Crystal, Symmetry, Theory, rms electron speed at EF [×10⁶ m/s], ħω_ln [meV], Allen–Dynes root-mean-square phonon frequency ω2 [meV], λ⟨ω²⟩ [meV²], Phonon energy ħω where cumulative λ(ω) reaches λ/2 [meV], Highest phonon energy ħω_max [meV]
NdRe4Si2, Pnnm, PBEsol, 0.31, 15, 20, 180, 15, 54
YRu2Al2B (yttrium ruthenium aluminum boride), "P4/mmm, tetragonal", r²SCAN, 0.47, 20, 28, 300, 16, 88